{"formula": "Mn2S3O12", "sg": "P21/c, no. 14", "xc": "r²SCAN+U", "effective density of states in the valence band at room temperature [cm⁻³]": 1.1e+20, "splitting between the top valence band and the next same-spin band [eV]": 0.00, "energy separation between the spin-up and spin-down valence-band maxima [eV]": 0.65}
{"formula": "CeRbBr3", "sg": "Pnma, no. 62", "xc": "r²SCAN+U", "effective density of states in the valence band at room temperature [cm⁻³]": 8.3e+19, "splitting between the top valence band and the next same-spin band [eV]": 0.00}
{"formula": "PuCrTlO6", "sg": "P-31c, no. 163", "xc": "r2SCAN meta-GGA", "effective density of states in the valence band at room temperature [cm⁻³]": 2e+20, "splitting between the top valence band and the next same-spin band [eV]": 0.00, "energy separation between the spin-up and spin-down valence-band maxima [eV]": 1.41}
{"formula": "RuKRb2F6", "sg": "C2/m, no. 12", "xc": "r2SCAN meta-GGA", "effective density of states in the valence band at room temperature [cm⁻³]": 3.1e+21, "splitting between the top valence band and the next same-spin band [eV]": 0.00, "energy separation between the spin-up and spin-down valence-band maxima [eV]": 0.38}
{"formula": "NpCu2Tl2S4", "sg": "C2/m, no. 12", "xc": "r2SCAN meta-GGA", "effective density of states in the valence band at room temperature [cm⁻³]": 4.1e+19, "splitting between the top valence band and the next same-spin band [eV]": 0.25, "energy separation between the spin-up and spin-down valence-band maxima [eV]": 0.17}
{"formula": "K2PtCl6-type MoRb2Br6", "xc": "r²SCAN+U+rVV10", "effective density of states in the valence band at room temperature [cm⁻³]": 1.3e+20, "splitting between the top valence band and the next same-spin band [eV]": 0.07, "energy separation between the spin-up and spin-down valence-band maxima [eV]": 0.10}
{"formula": "NiV2P3O12", "sg": "P-1, no. 2", "xc": "r²SCAN+U", "effective density of states in the valence band at room temperature [cm⁻³]": 2.3e+20, "splitting between the top valence band and the next same-spin band [eV]": 0.06, "energy separation between the spin-up and spin-down valence-band maxima [eV]": 1.86}
{"formula": "MnZnBaF7", "sg": "P21/c, no. 14", "xc": "r²SCAN+U", "effective density of states in the valence band at room temperature [cm⁻³]": 3.6e+20, "splitting between the top valence band and the next same-spin band [eV]": 0.00, "energy separation between the spin-up and spin-down valence-band maxima [eV]": 0.99}
{"formula": "IrCa3O6", "sg": "R-3, no. 148", "xc": "r2SCAN meta-GGA", "effective density of states in the valence band at room temperature [cm⁻³]": 8.4e+20, "splitting between the top valence band and the next same-spin band [eV]": 0.00, "energy separation between the spin-up and spin-down valence-band maxima [eV]": 0.06}
{"formula": "alpha-MoNiO4", "xc": "r²SCAN+U", "effective density of states in the valence band at room temperature [cm⁻³]": 2.3e+20, "splitting between the top valence band and the next same-spin band [eV]": 0.00, "energy separation between the spin-up and spin-down valence-band maxima [eV]": 0.34}
{"formula": "IrNa2TeO6", "sg": "R3, no. 146", "xc": "r2SCAN meta-GGA", "effective density of states in the valence band at room temperature [cm⁻³]": 7.8e+20, "splitting between the top valence band and the next same-spin band [eV]": 0.01, "energy separation between the spin-up and spin-down valence-band maxima [eV]": 0.20}
{"formula": "CrSrF6", "sg": "Fm-3m, no. 225", "xc": "r²SCAN+U", "effective density of states in the valence band at room temperature [cm⁻³]": 1.3e+21, "splitting between the top valence band and the next same-spin band [eV]": 0.00, "energy separation between the spin-up and spin-down valence-band maxima [eV]": 1.50}
{"formula": "Sr13Y6F43", "sg": "R3", "xc": "r2SCAN meta-GGA", "effective density of states in the valence band at room temperature [cm⁻³]": 3.8e+20}
{"formula": "Al9CrO18B2", "sg": "P1, no. 1", "xc": "r²SCAN+U", "effective density of states in the valence band at room temperature [cm⁻³]": 5e+20, "splitting between the top valence band and the next same-spin band [eV]": 0.10, "energy separation between the spin-up and spin-down valence-band maxima [eV]": 1.24}
{"formula": "AlNb4Te8", "sg": "R3m", "xc": "r²SCAN+rVV10", "effective density of states in the valence band at room temperature [cm⁻³]": 2.4e+20, "splitting between the top valence band and the next same-spin band [eV]": 0.20, "energy separation between the spin-up and spin-down valence-band maxima [eV]": 0.12}
{"formula": "VAlGaF6", "sg": "P312, no. 149", "xc": "r²SCAN+U", "effective density of states in the valence band at room temperature [cm⁻³]": 1.5e+21, "splitting between the top valence band and the next same-spin band [eV]": 0.00, "energy separation between the spin-up and spin-down valence-band maxima [eV]": 2.46}